DFT results

Ga<sub>5</sub>Rh<sub>3</sub>Sr<sub>2</sub> (space group Ibam, No. 72) by r2SCAN → (ρλ)_max (worst transport axis) 26.9 ×10⁻¹⁶ Ω m²
NbNiB (space group Cmcm) by r2SCAN → (ρλ)_max (worst transport axis) 30.7 ×10⁻¹⁶ Ω m²
AgPt<sub>2</sub>Y (space group P4/mmm, No. 123) by r2SCAN → (ρλ)_max (worst transport axis) 33.7 ×10⁻¹⁶ Ω m²
IrPaLi (space group P4/nmm, No. 129) by r2SCAN → (ρλ)_max (worst transport axis) 218 ×10⁻¹⁶ Ω m²
GaPt<sub>2</sub>Mg<sub>3</sub>Y<sub>3</sub> (space group P-62m, No. 189) by r2SCAN → (ρλ)_max (worst transport axis) 32.1 ×10⁻¹⁶ Ω m²
Zn<sub>6</sub>Cu<sub>5</sub>Pd (space group Cmmm, No. 65) by r2SCAN → (ρλ)_max (worst transport axis) 9.15 ×10⁻¹⁶ Ω m²
CuPt<sub>6</sub>Mg<sub>5</sub> (space group Immm, No. 71) by r2SCAN → (ρλ)_max (worst transport axis) 13.4 ×10⁻¹⁶ Ω m²
Bi<sub>4</sub>In<sub>2</sub>MgBa<sub>2</sub> (space group C2/m, No. 12) by r2SCAN+rVV10 → (ρλ)_max (worst transport axis) 207 ×10⁻¹⁶ Ω m²
CaPd3In2 (space group P63/mmc) by r2SCAN → (ρλ)_max (worst transport axis) 21.6 ×10⁻¹⁶ Ω m²
CoTi<sub>6</sub>Ge<sub>2</sub> (space group P-62m, No. 189) by r2SCAN → (ρλ)_max (worst transport axis) 34.7 ×10⁻¹⁶ Ω m²
Ni4Pd (space group Immm) by r2SCAN → (ρλ)_max (worst transport axis) 6.77 ×10⁻¹⁶ Ω m², transport spin polarization 33 %
ZrMg<sub>6</sub>Ca (space group P4/mmm, No. 123) by r2SCAN → (ρλ)_max (worst transport axis) 36.5 ×10⁻¹⁶ Ω m²
InAuZr<sub>2</sub> (space group P4/mmm, No. 123) by r2SCAN → (ρλ)_max (worst transport axis) 22.3 ×10⁻¹⁶ Ω m²
MnLa<sub>2</sub>BaN<sub>4</sub> (space group Cmcm, No. 63) by r2SCAN → (ρλ)_max (worst transport axis) 768 ×10⁻¹⁶ Ω m²
Au<sub>2</sub>Ca<sub>2</sub>Sb (space group Immm, No. 71) by r2SCAN+rVV10 → (ρλ)_max (worst transport axis) 26.3 ×10⁻¹⁶ Ω m²
Ir<sub>2</sub>Th<sub>3</sub>Ge<sub>4</sub> (space group C2/m, No. 12) by r2SCAN → (ρλ)_max (worst transport axis) 44.0 ×10⁻¹⁶ Ω m²